crystal & space group & theory & result \\
\hline
Ba$_2$HfZrN$_4$ & P4mm & PBEsol & unit cell volume 142.3 Å³; number of formula units Z 1 \\
NaYIn$_2$I$_6$ & R3 & r2SCAN & unit cell volume (hexagonal axes) 1293 Å³; number of atoms in the cell 30 \\
Pb3CdRu4O14 & R-3m & r2SCAN & unit cell volume (hexagonal axes) 813.1 Å³; number of formula units Z 3 \\
Ca$_2$LaTaN$_4$ & I$\bar{4}$m2 & PBEsol & unit cell volume (16 atoms) 224.7 Å³ \\
CaSnO$_3$ & R$\bar{3}$ & HSEsol+SOC & unit cell volume (hexagonal axes) 390.7 Å³; number of formula units Z 6 \\
Cs$_2$PtH$_6$ & Fm$\bar{3}$m & PBEsol & unit cell volume (36 atoms) 690.6 Å³ \\
ZnSiN$_2$ & P$\bar{6}$m2 & PBEsol+D3(BJ) & unit cell volume (Z = 1) 44.57 Å³; volume per atom 11.14 Å³ \\
AgIn$_3$ & P6$_3$/mmc & PBEsol & unit cell volume (Z = 2) 209.5 Å³ \\
BaSrZr$_2$O$_6$ & I$\bar{4}$2m & AM05 & unit cell volume 284.5 Å³; number of formula units Z 2; volume per atom 14.22 Å³ \\
EuAgTeF & P4/nmm & BEEF-vdW & unit cell volume 188.4 Å³; number of formula units Z 2 \\
LiAg$_3$Cd$_2$Ge$_2$S$_4$Se$_4$ & C2 & PET-MAD-S 1.6 (machine-learned potential) & unit cell volume (Z = 2) 774.2 Å³ \\
Mo3Au2 & I4/mmm & HSE06 & unit cell volume 163.5 Å³; number of atoms in the cell 10 \\